Simulation summary

Task: estimate the r2SCAN result for Al6P5As in C222 (+1.6% uniaxial strain along [010]).
Answer: energy relative to the unstrained cell 1.554 meV/atom and uniaxial stress, positive in tension 1.522 GPa

Q: What does r2SCAN give for Ru5Pt4 in No. 139?
A: The plasma frequency is 5.01 eV, the rms Fermi velocity is 4.07 ×10⁵ m/s, the resistivity times mean free path is 8.81 ×10⁻¹⁶ Ω m², the lowest plasma frequency is 4.87 eV, the highest plasma frequency is 5.26 eV and the resistivity times mean free path along best axis is 7.80 ×10⁻¹⁶ Ω m².

Task: estimate the r2SCAN result for YZnSn2 in No. 123.
Answer: field gradient Vzz (Y) -0.13 ×10²¹ V/m², field gradient's asymmetry (Y) 0.00, field gradient Vzz (Zn) 2.21 ×10²¹ V/m², field gradient's asymmetry (Zn) 0.00, quadrupole coupling size (Zn) 6.53 MHz and highest NQR line (Zn) 1.96 MHz

Q: What does r2SCAN give for MgCdO2 in R-3m (at 600 K)?
A: The frequency below which heat is carried in 100 nm grains (50%) is 110 cm-1 and the frequency below which heat is carried in 100 nm grains (90%) is 331 cm-1.

Q: What does r2SCAN give for L12 VRh3?
A: The resistivity at 300 K is 10.0 μΩ cm.

Task: estimate the r2SCAN result for the (112) surface of LiLaMg2 in Cmcm.
Answer: surface energy 0.79 J/m²

Q: What does r2SCAN+rVV10 give for 1T-SnSeS (T = 300 K)?
A: The lattice thermal conductivity is 8.6 W/(m K), the isotopically pure lattice thermal conductivity is 8.7 W/(m K), the lattice thermal conductivity in 100 nm grains is 4.9 W/(m K), the lattice thermal diffusivity is 5.5 mm²/s, the isochoric heat capacity is 1.57 MJ/(m³ K) and the heat capacity weighted anharmonic linewidth percent of frequency is 2.1.

Task: estimate the r2SCAN+rVV10 result for (H3O)C2O2Cl2F·5H2O in P-1.
Answer: mean Bader charge (C) 1.38 e, mean Bader charge (H) 0.65 e, mean Bader charge (O) -1.27 e, mean Bader charge (Cl) -0.18 e and mean Bader charge (F) -0.67 e

Task: estimate the optB86b-vdW result for Si substituting for As in chalcopyrite ZnSnAs2 in I-42d (1 in 16) (remark: doubtful: it includes the strain energy of another functional's geometry).
Answer: substitution energy 1.12 eV

Task: estimate the r2SCAN result for Cs2Pt3Se4 in No. 69.
Answer: bulk modulus 22 GPa

Q: What does PBEsol give for YCuSe2 in C2/m (remark: doubtful)?
A: The mean electronic relative permittivity is 10.24 and the long-wavelength refractive index (mean over directions) is 3.201.

Q: What does r2SCAN+rVV10 give for KInBr3 in No. 147?
A: The electron density of states mass is 0.92 m_e, the effective density of conduction states at 300 K is 2.2e+19 per cm³, the distance to the next conduction band is 0.60 eV, the hole mass is 3.0 m_e, the hole density of states mass is 3.2 m_e and the effective density of valence states at 300 K is 1.4e+20 per cm³.

Q: What does r2SCAN+rVV10 give for C15H10ClNO4S in No. 2?
A: The field gradient Vzz (N) is -10.8 ×10²¹ V/m², the field gradient's asymmetry (N) is 0.29, the quadrupole coupling size (N) is 5.31 MHz, the highest NQR line (N) is 4.37 MHz, the field gradient Vzz (S) is 4.37 ×10²¹ V/m² and the field gradient's asymmetry (S) is 0.26.

Task: estimate the r2SCAN result for Sc4Mg3Au in No. 123.
Answer: resistivity times mean free path along worst axis 22.1 ×10⁻¹⁶ Ω m²

Q: What does HSE06 + SOC give for the GaAs0.5625P0.3125Sb0.125/Zn0.1875Cd0.3125Mg0.5S interface, strained to Ge (110)?
A: The hole barrier from the first layer into the second is 2.125 eV, the calculated first layer's gap is 1.349 eV and the calculated second layer's gap is 3.364 eV.

Task: estimate the r2SCAN+rVV10 result for HfGe2(010) on cubic CdS(100).
Answer: shortest distance across 2.55 Å and interface dipole -2.61 eV